Computed values

AM05 run on dhcp palladium finished: unit cell volume (4 atoms) = 57.75 Å³, volume per atom = 14.44 Å³
DFT-LDA run on rock-salt zirconium nitride (Fm-3m, #225) finished: unit cell volume (Z = 4) = 93.02 Å³
r2SCAN+rVV10 run on CsMgPuS3 (Cmcm, #63) finished: unit cell volume = 696.5 Å³, number of formula units Z = 4
RPBE run on NaLuS2 (sodium lutetium sulfide) (R-3m, #166) finished: unit cell volume (hexagonal axes, Z = 3) = 275.8 Å³, volume per atom = 22.98 Å³
r2SCAN meta-GGA run on Pa15SnN16 (Im-3m) finished: unit cell volume (Z = 2) = 975.4 Å³, volume per atom = 15.24 Å³
PET-MAD-S 1.6 (machine-learned potential) run on AsC2CdTa4 (Amm2, #38) finished: unit cell volume (Z = 2) = 238.5 Å³, volume per atom = 14.91 Å³
vdW-DF2 run on B1 lead selenide finished: unit cell volume (Z = 4) = 268.8 Å³
r2SCAN meta-GGA run on B2FeTiW (Cmmm, #65) finished: unit cell volume = 209.0 Å³, number of formula units Z = 4
RPBE run on Bi2Ga4O9 (Pbam, #55) finished: unit cell volume = 424.8 Å³, number of formula units Z = 2
r2SCAN meta-GGA run on NaRh2Zn3 (P6/mmm, #191) finished: unit cell volume = 98.70 Å³, number of atoms in the cell = 6, volume per atom = 16.45 Å³
DFT-LDA run on Al2Pd (Fm-3m, #225) finished: unit cell volume (Z = 4) = 199.4 Å³
PET-OMat-S (machine-learned potential) run on BGa2InP4 (P3m1, #156) finished: unit cell volume (Z = 1) = 158.2 Å³